Computed values

Ca₃Ag₂Zn₄ (C2/m, monoclinic)
functional: DFT-r2SCAN
Zn–Zn nearest-neighbor distance: 2.55 Å
nearest-neighbour bond length d(Ag–Zn): 2.65 Å
nearest-neighbour bond length d(Ca–Zn): 3.11 Å

Cm6HfO12 (R-3)
functional: DFT-r2SCAN
nearest-neighbour bond length d(Hf–O): 2.10 Å
closest curium–oxygen separation: 2.25 Å

K₂Pu₂Cl₇ (Cmmm, orthorhombic)
functional: r²SCAN+rVV10
nearest-neighbour bond length d(Pu–Cl): 2.84 Å
nearest-neighbour bond length d(K–Cl): 3.02 Å

CaRh₆Sn₆ (Immm, orthorhombic)
functional: DFT-r2SCAN
nearest-neighbour bond length d(Rh–Sn): 2.69 Å
Sn–Sn nearest-neighbor distance: 2.83 Å
nearest-neighbour bond length d(Ca–Sn): 2.91 Å

K3Ti8O17 (Cm)
functional: r²SCAN+U
nearest-neighbour bond length d(Ti–O): 1.73 Å
nearest-neighbour bond length d(K–O): 2.65 Å

MgIrBi (F-43m)
functional: DFT-r2SCAN
nearest-neighbour bond length d(Ir–Bi): 2.77 Å
nearest-neighbour bond length d(Mg–Ir): 2.77 Å

Y₄GaTe₃ (Cmmm, orthorhombic)
functional: r²SCAN+rVV10
nearest-neighbour bond length d(Y–Ga): 2.86 Å
nearest-neighbour bond length d(Y–Te): 3.06 Å

CaZnPF (P4/nmm, tetragonal)
functional: DFT-r2SCAN
nearest-neighbour bond length d(Ca–F): 2.34 Å
nearest-neighbour bond length d(Zn–P): 2.46 Å